Calculated properties

* Al1 Cu2 Ga1 Ni2 Zr2 in P-4m2: r2SCAN meta-GGA ΔE_hull 42 meV per atom, E_coh 4.85 eV/atom, DOS at EF 0.37 per eV per atom, γ_band 7.04 mJ/(mol K²), theoretical density 7.56 g cm⁻³